Computed values

## In4AlAs5 in R3m
r2SCAN results
lowest q = 0 optical phonon frequency ν_opt (minus sign if imaginary): 33.79 cm-1
mean phonon thermal conductivity κ_ph at a temperature of 300 K: 17.47 W/m·K
lattice contribution to the thermal conductivity normal to the c axis at 300 K: 19.74 W/m·K
orientation-averaged phonon thermal conductivity at 300 K for isotopically pure material: 17.49 W/m·K

## CaAuIn5 in P4/mmm
r2SCAN results
unscreened intraband plasma energy: 6.11 eV
minimum unscreened plasma energy over polarizations: 5.57 eV
energy of the lowest-lying plasmon: 11.44 eV
−Re(ε)/Im(ε) at a wavelength of 633 nm: 0.79
fraction of incident sunlight absorbed by an opaque specimen: 26 %
daylight transmittance of a 10 nm film: 20 %

## NpH2Br in R-3m
r2SCAN+rVV10 shifted to the HSE06 gap results
long-wavelength index of refraction: 2.31
electronic contribution to the dielectric constant: 5.33
refractive index at 589 nm: 2.50
Δn (long-wavelength limit): 0.147
birefringence at 589 nm: 0.253
photon energy at which the direct absorption coefficient reaches 1 μm⁻¹: 2.75 eV

## K5AgI4 in I4/mmm
r2SCAN+rVV10 results
average net Bader charge per K atom: 0.82 e
average net Bader charge per Ag atom: -0.76 e
average net Bader charge per I atom: -0.83 e

## CuTaO3 in C2/m
r2SCAN results
volume per atom: 15.1 Å^3/atom

## Ag12AlSn3 in P4/mmm
r2SCAN results
reflectance trough wavelength: 480 nm
reflectance at the local minimum of the reflection spectrum: 56 %

## Hf3ZrO8 in R-3m, at 15 GPa
PBEsol results
electron band mass: 0.90 m₀

## LaY2Co9 in R-3m
r2SCAN results
occupation n_3d per Co atom: 7.8
occupied Co 3d band centre relative to E_F: -2.49 eV

## Sc2PSb in P63/mmc
HISS+SOC results
volume per atom: 21.9 Å^3/atom

## CaBi4S7 in Cm
r2SCAN+rVV10 results
electron density-of-states effective mass: 0.79 m₀
N_C (300 K): 1.8e+19 cm^-3
energy difference between the first and second conduction bands: 0.37 eV
effective hole mass: 0.61 m₀
valence-band density-of-states effective mass: 0.55 m₀
effective DOS N_v (T = 300 K): 1e+19 cm^-3

## Pt4Cu in I4/mmm
r2SCAN results
lowest q = 0 optical phonon frequency ν_opt (minus sign if imaginary): 57.71 cm-1

## Kr in Im-3m, at 4 GPa
rVV10 results
volume per atom: 32.1 Å^3/atom

## HoTaO4 in P2/c
r2SCAN shifted to the HSE06 gap results
index of refraction at 589 nm for light polarized 15° from the c-axis: 2.02
refractive index n_b at 589 nm: 2.05
589 nm refractive index along an indicatrix axis inclined at 21° to a: 2.14

## WPtRh in I4mm
MACE-MPA-0 (machine-learned potential) results
formation energy from the elements: -0.27 eV atom⁻¹

## ErPdSn in Pnma
r2SCAN results
main component V_zz of the EFG tensor at Pd: 4.70 ×10²¹ V/m²
η of the EFG at Pd: 0.23
magnitude of the Pd quadrupole coupling constant: 75.0 MHz
highest Pd NQR frequency: 22.3 MHz
main component V_zz of the EFG tensor at Sn: 12.0 ×10²¹ V/m²
η of the EFG at Sn: 0.02

## Hf2IrAl3 in R-3m
r2SCAN results
Ir–Al nearest-neighbor distance: 2.59 Å
Hf–Al nearest-neighbor distance: 3.00 Å

## LiP5 in Pna21
r2SCAN results
remark: signs depend on the cell's orientation
purely electronic Pockels coefficient r33: -0.48 pm/V
purely electronic Pockels coefficient r42: -0.02 pm/V
purely electronic Pockels coefficient r51: -0.03 pm/V
purely electronic Pockels coefficient r23: -0.03 pm/V
purely electronic Pockels coefficient r13: -0.03 pm/V

## NbMnPd14 in P4/mmm
r2SCAN + SOC results
μ₀M_spin: 0.25 T

## Ag3Sb in Pmmn
r2SCAN results
reflectance trough wavelength: 690 nm
reflectance at the local minimum of the reflection spectrum: 56 %

## La2PdGe in P21/m, (20-1) surface
r2SCAN results
surface formation energy: 0.88 J/m²

## BaPr2FeS5 in I4/mcm
r2SCAN results
main component V_zz of the EFG tensor at Ba: -3.95 ×10²¹ V/m²
η of the EFG at Ba: 0.00
magnitude of the Ba quadrupole coupling constant: 22.5 MHz
highest Ba NQR frequency: 11.3 MHz
main component V_zz of the EFG tensor at Fe: -4.22 ×10²¹ V/m²
η of the EFG at Fe: 0.00

## C2H2BNF4 in P21
r2SCAN+rVV10 results
main component V_zz of the EFG tensor at B: 0.93 ×10²¹ V/m²
η of the EFG at B: 0.04
magnitude of the B quadrupole coupling constant: 0.909 MHz
highest B NQR frequency: 0.455 MHz
main component V_zz of the EFG tensor at N: -3.23 ×10²¹ V/m²
η of the EFG at N: 0.73

## Fe2N in P-1
r2SCAN + SOC results
anisotropy constant K: 0.91 MJ/m³
magneto-crystalline anisotropy energy E_MCA: 0.087 meV per magnetic atom
μ₀H_a: 1.9 T
magnetic hardness parameter: 0.90
BH_max limit: 282 kJ/m³
μ₀M_spin: 1.19 T
experimental value: Fe2N (ζ, Pbcn): saturation moment per atom = 0.033 μB (0 K)

## Zn2PtO4 in Cmmm
PBEsol results
lowest q = 0 optical phonon frequency ν_opt (minus sign if imaginary): 62.92 cm-1